Calculated properties

BaWN3 (No. 12); r2SCAN+SOC; valence spin splitting 0.00 meV; valence spin splitting coefficient α 0.00 eV Å; conduction spin splitting 0.00 meV; conduction spin splitting coefficient α 0.00 eV Å
BiAu3O6 (No. 12); r2SCAN+SOC; valence spin splitting 0.00 meV; valence spin splitting coefficient α 0.00 eV Å; conduction spin splitting 0.00 meV; conduction spin splitting coefficient α 0.00 eV Å
MgSnGe2O6 (No. 15); r2SCAN+SOC; valence spin splitting 0.00 meV; valence spin splitting coefficient α 0.00 eV Å; conduction spin splitting 0.00 meV; conduction spin splitting coefficient α 0.00 eV Å
K2MoO3(SeO3) (P21/c); r2SCAN+SOC; valence spin splitting 0.00 meV; valence spin splitting coefficient α 0.00 eV Å; conduction spin splitting 0.00 meV; conduction spin splitting coefficient α 0.00 eV Å
As2OS2 (No. 1); r2SCAN+SOC; valence spin splitting 0.00 meV; conduction spin splitting 0.00 meV; conduction spin splitting coefficient α 0.10 eV Å
NaLaS2 (No. 166); r2SCAN+SOC; valence spin splitting 0.00 meV; valence spin splitting coefficient α 0.00 eV Å; conduction spin splitting 0.00 meV; conduction spin splitting coefficient α 0.00 eV Å
Sr2HgO2I2 (C2/m); r2SCAN+SOC; valence spin splitting 0.00 meV; valence spin splitting coefficient α 0.00 eV Å; conduction spin splitting 0.00 meV; conduction spin splitting coefficient α 0.00 eV Å
monazite-type YPO4; r2SCAN+SOC; valence spin splitting 0.00 meV; valence spin splitting coefficient α 0.00 eV Å; conduction spin splitting 0.00 meV; conduction spin splitting coefficient α 0.00 eV Å
Rb2Ni3Se4 (Fmmm); r2SCAN+SOC; valence spin splitting 0.00 meV; valence spin splitting coefficient α 0.00 eV Å; conduction spin splitting 0.00 meV; conduction spin splitting coefficient α 0.00 eV Å
CsH2Br3 (No. 15); r2SCAN+SOC; valence spin splitting 0.00 meV; valence spin splitting coefficient α 0.00 eV Å; conduction spin splitting 0.00 meV; conduction spin splitting coefficient α 0.00 eV Å
Cs2TaSeBr5 (I4mm); r2SCAN+SOC; valence spin splitting 0.00 meV; conduction spin splitting 0.00 meV
zincblende LaN; r2SCAN+SOC; valence spin splitting 0.00 meV; conduction spin splitting 0.00 meV
K3CuGe4 (Pmmn); r2SCAN+SOC; valence spin splitting 0.00 meV; valence spin splitting coefficient α 0.00 eV Å; conduction spin splitting 0.00 meV; conduction spin splitting coefficient α 0.00 eV Å
TlBi3F10 (No. 225); r2SCAN+SOC; valence spin splitting 0.00 meV; valence spin splitting coefficient α 0.00 eV Å; conduction spin splitting 0.00 meV; conduction spin splitting coefficient α 0.00 eV Å
alpha-Rb2C2O4; r2SCAN+SOC; valence spin splitting 0.00 meV; valence spin splitting coefficient α 0.00 eV Å; conduction spin splitting 0.00 meV; conduction spin splitting coefficient α 0.00 eV Å
AlSiP3 (No. 62); r2SCAN+SOC; valence spin splitting 0.00 meV; valence spin splitting coefficient α 0.00 eV Å; conduction spin splitting 0.00 meV; conduction spin splitting coefficient α 0.00 eV Å
Ca3Ti2O7 (No. 63); r2SCAN+SOC; valence spin splitting 0.00 meV; valence spin splitting coefficient α 0.00 eV Å; conduction spin splitting 0.00 meV; conduction spin splitting coefficient α 0.00 eV Å
ScH2I3 (No. 194); r2SCAN+SOC; valence spin splitting 0.00 meV; valence spin splitting coefficient α 0.00 eV Å; conduction spin splitting 0.00 meV; conduction spin splitting coefficient α 0.00 eV Å
Be3Al2Si6O18 (No. 192); r2SCAN+SOC; valence spin splitting 0.00 meV; valence spin splitting coefficient α 0.00 eV Å; conduction spin splitting 0.00 meV; conduction spin splitting coefficient α 0.00 eV Å
CsTaOCl4 (No. 5); r2SCAN+SOC; valence spin splitting 5 meV; conduction spin splitting 9 meV; conduction spin splitting coefficient α 0.10 eV Å
SrCa2I6 (No. 12); r2SCAN+SOC; valence spin splitting 0.00 meV; valence spin splitting coefficient α 0.00 eV Å; conduction spin splitting 0.00 meV; conduction spin splitting coefficient α 0.00 eV Å
Na4H3Cl (No. 166); r2SCAN+SOC; valence spin splitting 0.00 meV; valence spin splitting coefficient α 0.00 eV Å; conduction spin splitting 0.00 meV; conduction spin splitting coefficient α 0.00 eV Å
CaMgSi (No. 11); r2SCAN+SOC; valence spin splitting 0.00 meV; valence spin splitting coefficient α 0.00 eV Å; conduction spin splitting 0.00 meV; conduction spin splitting coefficient α 0.00 eV Å
Tl2BiNpO6 (No. 225); r2SCAN+SOC; valence spin splitting 0.00 meV; valence spin splitting coefficient α 0.00 eV Å; conduction spin splitting 0.00 meV; conduction spin splitting coefficient α 0.00 eV Å
Pb2Br3F (C2/m); r2SCAN+SOC; valence spin splitting 0.00 meV; valence spin splitting coefficient α 0.00 eV Å; conduction spin splitting 0.00 meV; conduction spin splitting coefficient α 0.00 eV Å
C8H5F3N2 (No. 145); r2SCAN+SOC; valence spin splitting 0.00 meV; conduction spin splitting 0.00 meV
La3NS3 (Pnma); r2SCAN+SOC; valence spin splitting 0.00 meV; valence spin splitting coefficient α 0.00 eV Å; conduction spin splitting 0.00 meV; conduction spin splitting coefficient α 0.00 eV Å
Cs4La3YS8 (No. 166); r2SCAN+SOC; valence spin splitting 0.00 meV; valence spin splitting coefficient α 0.00 eV Å; conduction spin splitting 0.00 meV; conduction spin splitting coefficient α 0.00 eV Å
CuMg2InSe4 (No. 8); r2SCAN+SOC; valence spin splitting 0.00 meV; valence spin splitting coefficient α 0.20 eV Å; conduction spin splitting 0.00 meV; conduction spin splitting coefficient α 0.26 eV Å
KVO2F2 (No. 11); r2SCAN+SOC; valence spin splitting 0.00 meV; valence spin splitting coefficient α 0.00 eV Å; conduction spin splitting 0.00 meV; conduction spin splitting coefficient α 0.00 eV Å
CuScS2 (No. 156); r2SCAN+SOC; valence spin splitting 0.00 meV; conduction spin splitting 0.00 meV; conduction spin splitting coefficient α 0.05 eV Å
Zr2I3Br3 (No. 189); r2SCAN+SOC; valence spin splitting 0.00 meV; conduction spin splitting 0.00 meV